| crystal | space group | system | theory | remark | result |
|---|---|---|---|---|---|
| MoRe4Ta2 | C2/m, monoclinic | - | r2SCAN-L | - | volume per atom 15.8 Å3/atom |
| (131) SnTi3O surface | Cmcm, orthorhombic | - | DFT-r2SCAN | - | surface energy γ 1.44 J/m² |
| Ti5CN4 | P-6m2, hexagonal | - | rev-vdW-DF2 | - | total magnetic moment per atom 0.12 μB/atom |
| NbKO2F2 | Pbcm, orthorhombic | - | r2SCANh | - | E_form -3.13 eV per atom |
| Au2CuBa3 | Pnma, orthorhombic | - | DFT-r2SCAN | - | mean net atomic charge of Ba from Bader analysis 1.11 e; mean net atomic charge of Cu from Bader analysis -0.49 e; mean net atomic charge of Au from Bader analysis -1.43 e |
| BiRhTe | P21/c | - | DFT-r2SCAN | - | E_form -0.41 eV per atom |
| (100) W8Al7CoY8O48 surface | P1, triclinic | spin polarisation off | r2SCAN+rVV10 | may be polar | surface energy γ 1.91 J/m² |
| Bi3Sn | Pmmn, orthorhombic | - | r2SCAN+rVV10 | - | Fermi-level DOS projected onto Sn 5s orbitals (per eV per Sn atom) 0.10; Fermi-level DOS projected onto Sn 5p orbitals (per eV per Sn atom) 0.38; Fermi-level DOS projected onto Bi 6s orbitals (per eV per Bi atom) 0.037; Fermi-level DOS projected onto Bi 6p orbitals (per eV per Bi atom) 0.35 |
| amorphous B32H28N25C15 at 1.753 g/cm³ | - | - | DFT-r2SCAN | a learned potential made the glass | static dielectric constant 4.617 |
| IrTlS2 | R-3m, rhombohedral | - | DFT-PBEsol | - | volume per atom 19.8 Å3/atom |
| C32H32N2O2 | P-1, triclinic | - | r2SCAN + SOC | - | valence-band spin splitting 0.00 meV; valence-band spin-splitting constant 0.00 eV Å; conduction band spin-splitting energy 0.00 meV; linear spin-splitting coefficient of the conduction band 0.00 eV Å |
| SrCu2Sn | R-3m | (11-20) surface, 4.4 Å film | DFT-r2SCAN | - | surface electron affinity χ 3.41 eV |